1. Hf2CrPt (space group P4/mmm): PBEsol+DMFT electronic specific heat coefficient 11.480 mJ/(mol K²)
2. PdAu6 (space group R-3m): PBEsol+DMFT electronic specific heat coefficient 4.858 mJ/(mol K²)
3. trigonal Al2FeV3C2 (space group P3m1), biaxially strained by +2% in the (0001) plane: PBEsol+DMFT electronic specific heat coefficient 61.224 mJ/(mol K²)
4. tetragonal In2Co (space group I4/mcm): PBEsol+DMFT electronic specific heat coefficient 6.963 mJ/(mol K²)
5. monoclinic V2PdTe6 (space group C2/m): PBEsol+DMFT electronic specific heat coefficient 52.704 mJ/(mol K²)
6. tetragonal RhGdP (space group I4_1md): PBEsol+DMFT electronic specific heat coefficient 3.132 mJ/(mol K²)
7. NbSiSe (space group P4/nmm): PBEsol+DMFT electronic specific heat coefficient 3.300 mJ/(mol K²)
8. hexagonal Ti2Se (space group P6_3/mmc): PBEsol+DMFT electronic specific heat coefficient 5.217 mJ/(mol K²)
9. tetragonal CdRhSr2N (space group P4/mmm), uniaxial [001] strain of -1%: PBEsol+DMFT electronic specific heat coefficient 4.460 mJ/(mol K²)
10. cubic InNiPtHf (space group F-43m), (110) surface, 6.8-Å-thick slab: PBEsol+DMFT electronic specific heat coefficient 6.812 mJ/(mol K²)
11. Ag4Co3IrTe8 (space group R-3m), -3% biaxial strain in the (0001) plane: PBEsol+DMFT electronic specific heat coefficient 22.21 mJ/(mol K²)
12. tetragonal Ni2Pt2Co (space group I4mm): PBEsol+DMFT electronic specific heat coefficient 71.95 mJ/(mol K²)
13. orthorhombic PtFe3Zr8 (space group C222): PBEsol+DMFT electronic specific heat coefficient 33.49 mJ/(mol K²)
14. FeCo3Ni3 (space group R3m): PBEsol+DMFT electronic specific heat coefficient 107.73 mJ/(mol K²)
15. orthorhombic Al5Co6Ge (space group Cmmm), (010) surface, 6.0-Å-thick slab: PBEsol+DMFT electronic specific heat coefficient 34.04 mJ/(mol K²)
16. HfNb2Mo (space group Immm): PBEsol+DMFT electronic specific heat coefficient 11.008 mJ/(mol K²)
17. tetragonal Nb2CuSb3 (space group P-4m2): PBEsol+DMFT electronic specific heat coefficient 10.002 mJ/(mol K²)
18. MoW2S8 (space group P-3m1): PBEsol+DMFT electronic specific heat coefficient 17.67 mJ/(mol K²)
19. Heusler AlCo2Ta: PBEsol+DMFT electronic specific heat coefficient 20.212 mJ/(mol K²)
20. A15 Cr3Ge: PBEsol+DMFT electronic specific heat coefficient 9.240 mJ/(mol K²)
21. tetragonal Al5Ru (space group I4/mcm): PBEsol+DMFT electronic specific heat coefficient 6.780 mJ/(mol K²)
22. hexagonal NiCo5Pd4 (space group P-6m2): PBEsol+DMFT electronic specific heat coefficient 296.1 mJ/(mol K²)
23. hexagonal V6Ge2P (space group P-62m): PBEsol+DMFT electronic specific heat coefficient 34.362 mJ/(mol K²)
24. RuOsPO5 (space group C2/c): PBEsol+DMFT (remark: doubtful: the k-mesh, or the interpolation on it, may be too coarse) electronic specific heat coefficient 2.152 mJ/(mol K²)